According to PET-OMAD-S+D3(BJ) (machine-learned potential), HfGeSi2O8 [Pm] has a volume of the unit cell (12 atoms) of 110.6 Å³. At the r²SCAN level, HoCrO4 [P21/c] shows a unit cell volume (24 atoms) of 288.5 Å³. At the r²SCAN level, Ra2Bi3SbO12 [C2, No. 5] shows a unit cell volume (36 atoms) of 639.4 Å³. According to PBE+D3(BJ), CuScAsCl [R3m, No. 160] has a unit-cell volume (hexagonal axes, 12 atoms) of 265.5 Å³. According to r2SCAN+rVV10, AgSn6As2P [R-3m] has a volume of the unit cell (hexagonal axes) of 731.1 Å³, a number of atoms in the cell of 30 and a volume per atom of 24.37 Å³. At the r²SCAN level, U2BN2 [Cmcm, No. 63] shows a cell volume of 261.4 Å³ and a number of formula units Z of 4. At the mBEEF level, TiSiO4 [F-43m] shows a cell volume (Z = 4) of 483.9 Å³. At the GGA-PBEsol level, CdHgSeTe [R3m, No. 160] shows a volume of the conventional unit cell (hexagonal axes) of 377.1 Å³ and a number of formula units Z of 3.